When TaNi2Te2Se (P21/m) is calculated with r2SCAN+rVV10, the unit cell volume (12 atoms) is 259.4 Å³.
We ran r2SCAN+rVV10 on GaSi2Sb (P3) and found that its unit cell volume is 1842 Å³ and its number of atoms in the cell is 76.
We ran r2SCAN meta-GGA on CaS (calcium sulfide) (F-43m) and found that its unit cell volume is 247.8 Å³ and its number of formula units Z is 4.
We ran r2SCAN+rVV10 on trigonal Te (P3221) and found that its unit cell volume is 103.0 Å³ and its number of atoms in the cell is 3.